LaYO₂Te [I4mm]
functional: r²SCAN
conventional cell volume (10 atoms): 208.0 Å³

WN₂ [P-6m2]
functional: optB86b-vdW
volume of the unit cell: 28.81 Å³
number of formula units Z: 1

ScPd₂InGa₂ [P-3m1]
functional: r2SCAN+D3(BJ)
unit cell volume: 101.4 Å³
number of formula units Z: 1

K2CoPdF6 [P-1]
functional: r2SCAN+U
unit cell volume: 147.1 Å³
number of atoms in the cell: 10

HfTi3C2 [P-3m1]
functional: r²SCAN
volume of the conventional unit cell (12 atoms): 169.2 Å³

Sr₆Si₂NBr [Fm-3m]
functional: r2SCAN+rVV10
volume of the conventional unit cell: 1246 Å³
number of atoms in the cell: 40

NbRe₃S₄Te₄ [R3m]
functional: GGA-PBEsol
unit-cell volume (hexagonal axes): 777.6 Å³
number of atoms in the cell: 36

Na₂BaGeO₄ [P2₁3]
functional: HSE
conventional cell volume: 513.6 Å³
number of formula units Z: 4

NaBiSeTe [P3m1]
functional: GGA-PBEsol
conventional cell volume (Z = 1): 138.5 Å³
volume per atom: 34.63 Å³

CsKAuCl [R3m]
functional: SCAN+rVV10
unit cell volume (hexagonal axes, 12 atoms): 452.9 Å³
volume per atom: 37.74 Å³

Tl₂IBr [Fm-3m]
functional: r2SCAN+rVV10
unit cell volume: 540.3 Å³
number of formula units Z: 4

Ga₄PAsSb₂ [Cm]
functional: GGA-PBEsol
unit cell volume: 395.3 Å³
number of formula units Z: 2

Ti₄SnC₂P [P-6m2]
functional: r2SCAN+D3(BJ)-ATM
conventional cell volume (Z = 1): 108.8 Å³

Ga4Al2AsSb5 [Cm]
functional: PET-OMAD-S (machine-learned potential)
unit-cell volume (Z = 2): 666.0 Å³

BiInSe₂ [R-3m]
functional: GGA-PBEsol
cell volume V (hexagonal axes): 328.3 Å³
number of atoms in the cell: 12

RbCdBiBr₂Cl₄ [C2]
functional: HSE
volume of the conventional unit cell: 646.6 Å³
number of atoms in the cell: 18

K₃CeSc₂S₆ [C2/m]
functional: r²SCAN
volume of the unit cell: 596.2 Å³
number of formula units Z: 2

CsRbAg₂I₄ [I222]
functional: r2SCAN+rVV10
unit cell volume: 667.8 Å³
number of atoms in the cell: 16
volume per atom: 41.74 Å³

MgZnO₂ [Pmn2₁]
functional: GGA-PBEsol
unit cell volume: 94.86 Å³
number of formula units Z: 2

Cd₂Hg₂Se₂STe [Pm]
functional: r²SCAN
volume of the conventional unit cell: 237.8 Å³
number of atoms in the cell: 8
volume per atom: 29.72 Å³

Na2SeS [P63mc]
functional: r²SCAN
unit-cell volume: 188.6 Å³
number of formula units Z: 2

Fe2VO4 [P21]
functional: r2SCAN+U
volume of the conventional unit cell: 154.0 Å³
number of formula units Z: 2
volume per atom: 11.00 Å³

Hf₄V₃MoGa₄ [I-42m]
functional: GGA-PBEsol
cell volume (24 atoms): 396.1 Å³

Ga2PN [P4/mmm]
functional: GGA-PBEsol
volume of the conventional unit cell (4 atoms): 52.96 Å³